DFT results

| compound | symmetry | functional | result |
|---|---|---|---|
| Cu3GeTe2 | P63/mmc, #194 | r²SCAN | conventional cell volume 246.0 Å³; number of atoms in the cell 12; volume per atom 20.50 Å³ |
| Ta2NbC3 | C2/m, #12 | GGA-PBEsol | conventional cell volume (Z = 2) 131.6 Å³ |
| CoFe4 | Fmmm, #69 | GGA-PBEsol | conventional cell volume 219.8 Å³; number of formula units Z 4 |
| stishovite (silica) | - | GGA-PBEsol | conventional cell volume 47.20 Å³; number of atoms in the cell 6 |
| C8H9NO | P-1, #2 | r2SCAN+rVV10 | conventional cell volume (Z = 2) 332.1 Å³ |
| In3NP2 | P3m1, #156 | PET-OMat-S (machine-learned potential) | conventional cell volume (6 atoms) 136.9 Å³ |
| PbSiGe2 | R3m | GGA-PBEsol | conventional cell volume (hexagonal axes, 12 atoms) 312.6 Å³; volume per atom 26.05 Å³ |
| Tl3NpSe3 | P21/m | r2SCAN+rVV10 | conventional cell volume 456.0 Å³; number of atoms in the cell 14; volume per atom 32.57 Å³ |
| Hf6NiGa2 | P-62m | r²SCAN | conventional cell volume (Z = 1) 172.5 Å³ |
| GaIn4Sb5 | R3m, #160 | GGA-PBE | conventional cell volume (hexagonal axes) 1057 Å³; number of atoms in the cell 30 |
| cesium tetrachlorochromate(II) | I4/mmm, #139 | LDA | conventional cell volume 392.5 Å³; number of atoms in the cell 14 |
| Zr5TiN6 | P4/mmm, #123 | HSE03+SOC | conventional cell volume 138.4 Å³; number of atoms in the cell 12; volume per atom 11.53 Å³ |